DFT results

Ir4Pt [I4/m] by AM05 → density of states N(E) averaged over approximately E_F ± 0.4 eV 1.045 states/eV per atom
InPbTe [C2/m] by rVV10 → density of states N(E) averaged over approximately E_F ± 0.4 eV 0.308 states/eV per atom, maximum zone-centre vibrational frequency of the computational cell 155.2 1/cm
YMn2SnSi [I4mm] by DFT (r2SCAN) → density of states N(E) averaged over approximately E_F ± 0.4 eV 0.503 states/eV per atom, maximum site-projected spin moment 2.609 μB
Ru2B3 [P63/mmc], substitutional Os on the Ru site (Os(Ru)), 1 in 16 by r2SCAN+SOC → density of states N(E) averaged over approximately E_F ± 0.4 eV 0.192 states/eV per atom
Mg2NiAg [Fm-3m], neutral Ag monovacancy (V(Ag)), 32-atom cell by DFT (PBEsol) → density of states N(E) averaged over approximately E_F ± 0.4 eV 0.428 states/eV per atom
MnGe2 [P4/mmm], spins ferromagnetic by DFT (LDA) → density of states N(E) averaged over approximately E_F ± 0.4 eV 0.734 states/eV per atom, spin polarization near E_F -14.04 %, maximum site-projected spin moment 0.311 μB
Ag12In3Bi [Im-3m], -1.2% uniaxial strain along [001] by MS1 (remark: doubtful: the k-mesh, or the interpolation on it, may be too coarse) → density of states N(E) averaged over approximately E_F ± 0.4 eV 0.298 states/eV per atom
Ir3WO8 [Immm] by TM → density of states N(E) averaged over approximately E_F ± 0.4 eV 0.434 states/eV per atom, spin polarization near E_F -0.34 %, maximum site-projected spin moment 0.169 μB
φ-AgIn2 [I4/mcm], substitutional Ca on the In site (Ca(In)), 1 in 16 by DFT (PBEsol) → density of states N(E) averaged over approximately E_F ± 0.4 eV 0.380 states/eV per atom
Pt5Ni7 [C2/m], substitutional Pd on the Ni site (Pd(Ni)) (site 2 of 3), 1 in 21 by DFT (r2SCAN) → density of states N(E) averaged over approximately E_F ± 0.4 eV 0.979 states/eV per atom, spin polarization near E_F -60.64 %, net spin magnetization integrated over the cell 22.72 μB, maximum site-projected spin moment 1.003 μB
Y2Cr2In [Cmmm] by DFT (LDA) → density of states N(E) averaged over approximately E_F ± 0.4 eV 1.077 states/eV per atom
L12 CrPt3 [Pm-3m] by r2SCAN+rVV10 → density of states N(E) averaged over approximately E_F ± 0.4 eV 1.100 states/eV per atom, spin polarization near E_F 50.04 %, maximum site-projected spin moment 3.135 μB [observed: ordered moment 2.22 μB (for Cr, 300 K, ordered alloy)]
famatinite Cu3SbS4 [I-42m], N substituting for S, 12.5% N by hybrid DFT (HSE06) → density of states N(E) averaged over approximately E_F ± 0.4 eV 0.333 states/eV per atom
La8Ga2Si [P-1], neutral native Ga interstitial (Ga(i)), 33-atom cell by HSE03 → density of states N(E) averaged over approximately E_F ± 0.4 eV 0.895 states/eV per atom
iron distannide [Fddd], spins alternating (010) planes by DFT (PBEsol) → density of states N(E) averaged over approximately E_F ± 0.4 eV 0.828 states/eV per atom, maximum site-projected spin moment 1.211 μB, energy difference E − E(FM start) 45.66 meV per Fe atom [observed: FeSn2 (tetragonal, I4/mcm): ordered moment 1.6 μB (for Fe, neutron diffraction)]
D019 WIr3, substitutional Rh on the Ir site (Rh(Ir)), 1 in 18 by DFT (r2SCAN) → density of states N(E) averaged over approximately E_F ± 0.4 eV 0.548 states/eV per atom